Calculated properties

At the PBEsol level, MgAuGa (space group #189) (wavelength: 633, thickness: 10) shows a lowest plasma energy Ep over electric-field directions of 5.55 eV, a reflectance R at λ = 633 nm of 66 %, a plasmonic quality factor −ε1/ε2 at 633 nm of 0.51, a CIELAB L* of 85, a CIE a* of 1 and a color coordinate b* of -2.
According to r²SCAN, antiperovskite Sc3AlN has a lowest plasma energy Ep over electric-field directions of 3.10 eV, a flat-surface solar absorptance of 53 %, a plasmonic quality factor −ε1/ε2 at 800 nm of 0.00, a reflectance R at λ = 800 nm of 47 %, a visible light transmission (VLT) at 10 nm film thickness of 19 % and a difference in %R between polarizations (λ = 800 nm) of 0 points.
At the r2SCAN+rVV10 level, AgTaNbS4 (space group #156) shows a lowest plasma energy Ep over electric-field directions of 0.39 eV, a flat-surface solar absorptance of 67 %, a plasmonic quality factor −ε1/ε2 at 633 nm of 0.00 and a reflectance R at λ = 633 nm of 30 %.
At the r²SCAN level, Na2Li2Cu4S5 (space group R-3m) (wavelength: 800, thickness: 10) shows a lowest plasma energy Ep over electric-field directions of 0.39 eV, a median-to-maximum ratio of the plasma frequencies along the three principal axes of 1, a photon-energy span of the optically clear window above the lowest-lying plasmon mode of 1.40 eV, a reflectance R at λ = 800 nm of 56 %, a plasmonic quality factor −ε1/ε2 at 800 nm of 0.63 and a CIELAB L* of 37.
According to PBEsol, MgPd2Ga (space group #225) (wavelength: 633, thickness: 10) has a lowest plasma energy Ep over electric-field directions of 7.62 eV, a median-to-maximum ratio of the plasma frequencies along the three principal axes of 1, a reflectance R at λ = 633 nm of 68 %, a plasmonic quality factor −ε1/ε2 at 633 nm of 1.41, a CIELAB L* of 76 and a CIE a* of 9.
At the r²SCAN level, Y2ZnO2 (space group #139) shows a lowest plasma energy Ep over electric-field directions of 1.61 eV, a flat-surface solar absorptance of 50 %, a visible light transmission (VLT) at 200 nm film thickness of 0.0 % and a median-to-maximum ratio of the plasma frequencies along the three principal axes of 1.
According to PBEsol, LiGe (space group #123) (wavelength: 633, thickness: 10) has a lowest plasma energy Ep over electric-field directions of 7.05 eV, a median-to-maximum ratio of the plasma frequencies along the three principal axes of 1, a reflectance R at λ = 633 nm of 88 %, a plasmonic quality factor −ε1/ε2 at 633 nm of 3.13, a CIELAB L* of 91 and a CIE a* of 4.
At the r2SCAN+D4 level, ThGeTe (space group I4/mmm) shows a lowest plasma energy Ep over electric-field directions of 1.65 eV, a plasmonic quality factor −ε1/ε2 at 633 nm of 0.00, a reflectance R at λ = 633 nm of 33 %, a flat-surface solar absorptance of 55 % and a luminous transmittance T_lum at a film thickness of 10 nm of 35 %.
According to PBEsol, SrCo2P2 (space group #139) (wavelength: 633, thickness: 10) has a lowest plasma energy Ep over electric-field directions of 3.38 eV, a median-to-maximum ratio of the plasma frequencies along the three principal axes of 1, a reflectance R at λ = 633 nm of 49 %, a plasmonic quality factor −ε1/ε2 at 633 nm of 0.11, a CIELAB L* of 73 and a CIE a* of 0.00.
According to PBE, RbAuC4 (space group #191) (wavelength: 1064, thickness: 10) has a lowest plasma energy Ep over electric-field directions of 0.50 eV, a photon-energy span of the optically clear window above the lowest-lying plasmon mode of 0.33 eV, a reflectance R at λ = 1064 nm of 60 %, a plasmonic quality factor −ε1/ε2 at 1064 nm of 2.46, a CIELAB L* of 58 and a CIE a* of -1.
According to PBEsol, Ba4NiAu (space group #26) (wavelength: 633, thickness: 10) has a lowest plasma energy Ep over electric-field directions of 1.83 eV, a median-to-maximum ratio of the plasma frequencies along the three principal axes of 0.87, a reflectance R at λ = 633 nm of 55 %, a plasmonic quality factor −ε1/ε2 at 633 nm of 0.37, a CIELAB L* of 79 and a CIE a* of -1.
At the PBE level, Ta2BSe2 (space group P-3m1) (wavelength: 633, thickness: 10) shows a lowest plasma energy Ep over electric-field directions of 0.49 eV, a reflectance R at λ = 633 nm of 31 %, a plasmonic quality factor −ε1/ε2 at 633 nm of 0.00, a CIELAB L* of 66, a CIE a* of -4 and a color coordinate b* of -1.